Computed values

ZnHf4InC2 (P-6m2), on the lattice of MgHf4InC2 | r2SCAN+D3(BJ)-ATM | theoretical band gap 0.00 eV
Sr2AgO2Br (R-3m) | DFT-HSE06 | theoretical band gap 4.14 eV
Cm2O2(CO3) (Cmcm) | DFT-HSE06 | theoretical band gap 5.15 eV
MgGa2SnN4 (Pmm2), -3.6% uniaxial strain along [010] | DFT-r2SCAN | theoretical band gap 0.93 eV
KNbF6 (P4_2/mcm) | an optimally tuned hybrid with spin-orbit coupling | theoretical band gap 10.76 eV
La2ZrO5 (Pnma) | DFT-r2SCAN | theoretical band gap 4.25 eV
GeBiF5 (C2/c), on the lattice of SnBiF5 | DFT-r2SCAN (remark: doubtful: it relaxed to a cell whose proportions differ from the given one's by over 8%) | theoretical band gap 3.41 eV
BaSrScAsO6 (F-43m) | QSGW | theoretical band gap 6.70 eV